Simulation summary

With GGA-PBE, we obtain for LiAlS₂ (Pmmm, no. 47) a volume of the unit cell (Z = 1) of 86.64 Å³ and a volume per atom of 21.66 Å³.

Calculations on KBiZr₂O₆ (Fm3̄m, no. 225) with r²SCAN yield a volume of the unit cell of 565.7 Å³ and a number of atoms in the cell of 40.

With PET-OMat-S (machine-learned potential), we obtain for Ga₄Bi₃N (Pm3̄m, no. 221) a volume of the unit cell of 196.0 Å³ and a number of formula units Z of 1.

With r²SCAN, we obtain for Li₄SiS₄ (C2/c, no. 15) a volume of the unit cell (Z = 4) of 614.2 Å³ and a volume per atom of 17.06 Å³.

With r²SCAN, we obtain for Be₂B₂O₅ (C2/c, no. 15) a volume of the unit cell (Z = 4) of 295.9 Å³ and a volume per atom of 8.220 Å³.

With MACE-MPA-0+D3(BJ) (machine-learned potential), we obtain for SiS₂ (P2₁/c, no. 14) a volume of the unit cell of 278.4 Å³ and a number of formula units Z of 4.

With r²SCAN, we obtain for CdHg₅Te₆ (P3m1, no. 156) a volume of the unit cell of 425.7 Å³ and a number of formula units Z of 1.

Calculations on V₃In (P4/mmm, no. 123) with r2SCAN+SOC yield a volume of the unit cell of 60.57 Å³ and a number of formula units Z of 1.